{"compound": "CuAgAl₂", "space_group": "P4/mmm, tetragonal", "method": "r2SCAN", "nearest neighbours (Cu–Al) [Å]": 2.58, "nearest neighbours (Ag–Ag) [Å]": 2.81}